Calculated properties

r²SCAN predicts that tetragonal Rb2KInF6 (I4/m) (remark: has imaginary modes) has an ω_LO,max of 492 cm^-1.

PET-MAD-S 1.6 (machine-learned potential) gives Tl2CdGeS4 (I-42m) a Hill shear modulus of 11.64 GPa, an aggregate Young's modulus Y (VRH) of 30.99 GPa, an elastic modulus C11 of 48.71 GPa, an elastic modulus C12 of 15.49 GPa, an elastic modulus C13 of 16.58 GPa and an elastic modulus C33 of 89.84 GPa.

r²SCAN+rVV10 gives monoclinic Cu2CdSnTe3Se (Cm) a r.m.s. amplitude of vibration of copper parallel to the a axis at 298 K of 0.140 Å, an rms displacement u_rms of Cu along [010] at T = 298 K of 0.139 Å, a Cu c-axis RMS displacement at 298 K of 0.148 Å, a r.m.s. amplitude of vibration of cadmium parallel to the a axis at 298 K of 0.140 Å, an rms displacement u_rms of Cd along [010] at T = 298 K of 0.137 Å and a Cd c-axis RMS displacement at 298 K of 0.142 Å.

r²SCAN gives cubic NaIn3 (Pm-3m) a ρ of 6.10 g/cm3, a signed distance to the hull of all other phases (positive above) of 36 meV per atom, an atomisation energy per atom of 2.23 eV per atom and a DOS at the Fermi level of 0.45 per eV per atom.

r²SCAN predicts that tetragonal YRu4Sn6 (I-42m) has a 1D u_rms(Y) at 298 K of 0.116 Å, a 1D u_rms(Ru) at 298 K of 0.068 Å and a 1D u_rms(Sn) at 298 K of 0.081 Å.

MACE-MPA-0 (machine-learned potential) predicts that In3AlNP3 (Cm) (+1.8% shear strain between [001] and [010]) has a min. optical phonon freq. at Γ (imag. as negative) of 57.74 cm^-1.

r²SCAN+rVV10 predicts that BiGaAl2S6 (C2/c) (at 300 K) has an ω at 50% κ_ph accumulation (100 nm grains) of 46 cm^-1 and an ω at 90% κ_ph accumulation (100 nm grains) of 189 cm^-1.

r²SCAN predicts that monoclinic K3Ho(PO4)2 (P2_1/m) has a bulk modulus K of 62 GPa.

r²SCAN+rVV10 with HSE06 band edges gives P_{S} in anorpiment (arsenious sulfide) (2i site, fractional coordinates 0.31, 0.78, 0.62, growth regime where this defect forms most readily) a formation energy with the Fermi level at midgap of 1.78 eV.

GGA-PBEsol predicts that tetragonal Cs2MgBr4 (I4/mmm) has a Hill shear modulus of 7.55 GPa, an aggregate Young's modulus Y (VRH) of 19.78 GPa, an elastic modulus C11 of 33.72 GPa, an elastic modulus C12 of 8.47 GPa, an elastic modulus C13 of 9.63 GPa and an elastic modulus C33 of 32.83 GPa.

r²SCAN shifted to the HSE06 gap gives Sc6UO12 (R-3) a static refractive index n(0) of 2.06, an ε_inf of 4.23, an index of refraction n for 589 nm light of 2.10, a Δn (long-wavelength limit) of 0.051, a Δn(589 nm) of 0.055 and an Abbe number of 34.

r²SCAN+U predicts that monoclinic Ag2CuP2O7 (C2/c) has a mean Ag Bader volume of 18.0 Å3, a mean Cu Bader volume of 13.2 Å3, a mean P Bader volume of 2.9 Å3 and a mean O Bader volume of 15.2 Å3.

GGA-PBEsol gives the monoclinic Fe2Pd5(001) surface (C2/c) (slab thickness = 10.5 Å) a density of states within about 0.2 eV of the Fermi energy of 0.854 states/eV per atom and a spin polarisation in the vicinity of the Fermi level of -63.88 %.

r²SCAN+rVV10 predicts that YBiIrSe5 (P21/m) has a cell volume per atom of 24.8 Å^3/atom.

r²SCAN+DMFT at 600 K with a fixed double counting predicts that cubic elemental iron (Fm-3m) (double counting: fixed, bands: r2scan, kelvin: 600) has a magnetic-ion character at the poorer band edge in DMFT, set to 0 if gapless or if a wide band determines the gap of 0.00 % and a site-averaged persistent magnetic moment μ_Fe in DMFT of 1.48 Bohr magnetons.

r²SCAN gives Pt2ZnAl (I4/mmm) a L* (CIELAB colour) of 76, a CIE 1976 a* coordinate of 7, a yellowness (b*) of 8 and a CIE 1976 a,b chroma of 11.

r²SCAN shifted to the HSE06 gap predicts that CuMg2IrO6 (P1) has a principal refractive index at 589 nm approximately along b* of 3.08, a refractive index at 589 nm in a direction 12° from the a axis of 3.60 and a n (λ = 589 nm, E at 12° to c) of 4.25.

r²SCAN predicts that tetragonal Pd6InGe (P4/mmm) has a real part of the dielectric function at 633 nm of -9.5 and an imaginary part of the dielectric constant at a wavelength of 633 nm of 41.

r²SCAN with hybrid band edges gives GaN covered by B0.7Hf0.3ON0.43 (remark: a learned potential made the glass) a valence-edge offset (barrier for holes) of 0.53 eV.

r²SCAN gives orthorhombic Sc3HfZr4 (Pmn2_1) a Sc 3d electron count per atom (filled states) of 1.8, a band center ε_3d − E_F of occupied Sc states of -1.02 eV, a Hf 5d electron count per atom (filled states) of 3.1, a band center ε_5d − E_F of occupied Hf states of -1.17 eV, a Zr 4d electron count per atom (filled states) of 3.2 and a band center ε_4d − E_F of occupied Zr states of -1.25 eV.

r²SCAN gives tetragonal YNiSi3 (I4mm) an E_form of -0.61 eV per atom.

r²SCAN gives orthorhombic ordered Mg1.5Zn4.5Ga (Immm) an E_form of -0.04 eV per atom.

r²SCAN+rVV10 gives the orthorhombic BaMg2Se3(001) surface (Immm) (terminated by Mg over Se, from the bulk band edges) a surface IP of 5.08 eV.

WC gives trigonal MgLaIr2Ge2 (P-3m1) a density of states within about 0.2 eV of the Fermi energy of 0.513 states/eV per atom.

r²SCANh gives monoclinic MgHg2Se3 (Cc) an E_form of -0.69 eV per atom.

r²SCAN+rVV10 gives rhombohedral Pb2SeBr2 (R-3m) an E_form of -1.00 eV per atom.

r²SCAN+U+rVV10 gives monoclinic NaV2Br6 (C2/m) a mean Na Bader volume of 9.6 Å3, a mean V Bader volume of 11.1 Å3 and a mean Br Bader volume of 34.9 Å3.

r²SCAN with HSE06 band edges gives MoIr3 on top of β-Ga2O3 (100) (remark: this method failed its lab check) a φ_Bn of 1.04 eV and a φ_Bp of 3.15 eV.

r²SCAN gives tetragonal CaAgAl3 (I4mm) a volume-specific absorption cross-section σ_abs/V of a small sphere in H₂O (400–700 nm) of 12 μm²/μm³ and a volume-specific absorption cross-section σ_abs/V of a small sphere in H₂O (700–1350 nm) of 6.2 μm²/μm³.

r²SCAN+U gives CaNiRhO4 (C2/c) a free-carrier plasma frequency of 0.49 eV, a root-mean-square Fermi velocity of 0.93 ×10⁵ m/s, a ρλ of 215 ×10⁻¹⁶ Ω m², a smallest intraband plasma frequency of 0.37 eV, a maximum Drude plasma frequency of 0.60 eV and a product of resistivity and electron mean free path along the most favourable axis of 173 ×10⁻¹⁶ Ω m².

r²SCAN gives monoclinic Tb2Te4O11 (C2/c) a mean Tb Bader volume of 13.3 Å3, a mean Te Bader volume of 17.5 Å3 and a mean O Bader volume of 13.8 Å3.

isotropic Eliashberg theory in r²SCAN gives tetragonal ZrNb2C3 (P4/nmm) (spin-orbit: if heavy) an isotropic Eliashberg T_c of 15.1 K.